Calculated properties

Calculations on cubic xenon in Fm-3m, No. 225 with MACE-MPA-0+D3(BJ) (machine-learned potential) yield a unit cell volume of 266.9 Å³, a number of atoms in the cell of 4 and a volume per atom of 66.72 Å³.
Calculations on orthorhombic CaLaPt2Si4 in Amm2, No. 38 with PET-OMat-S (machine-learned potential) yield a volume of the unit cell of 310.8 Å³ and a number of atoms in the cell of 16.
Calculations on orthorhombic GaB2P3 in Imm2, No. 44 with r²SCAN yield a unit cell volume of 169.9 Å³ and a number of atoms in the cell of 12.
Calculations on K2HfTaO6 in Fm-3m with r²SCAN yield a unit cell volume of 539.5 Å³ and a number of formula units Z of 4.
With r²SCAN, we obtain for hexagonal manganese mononitride in P63/mmc, No. 194 a volume of the unit cell of 74.24 Å³ and a number of atoms in the cell of 8.
With r²SCAN, we obtain for orthorhombic ZrNb6C2N5 in Imm2, No. 44 a cell volume V of 311.3 Å³ and a number of formula units Z of 2.
With PBE, we obtain for tetragonal hafnium titanate in I41/a, No. 88 a unit-cell volume of 259.2 Å³ and a number of atoms in the cell of 24.
Calculations on monoclinic Bi10Mo3O24 in C2, No. 5 with r²SCAN yield a volume of the unit cell of 1166 Å³ and a number of formula units Z of 2.
With r²SCAN, we obtain for orthorhombic CaTbCuSe3 in Cmcm, No. 63 a volume of the unit cell of 560.9 Å³ and a number of atoms in the cell of 24.
With r²SCAN, we obtain for orthorhombic Mn3FeGe2 in Ibam, No. 72 a unit-cell volume (Z = 4) of 349.7 Å³.
With vdW-DF-cx, we obtain for Hf2NbCN2 in I4mm a conventional cell volume (Z = 2) of 137.8 Å³.
Calculations on WGe2SiO8 in C2/m with SevenNet-0+D3(BJ) (machine-learned potential) yield a unit cell volume (Z = 2) of 234.8 Å³.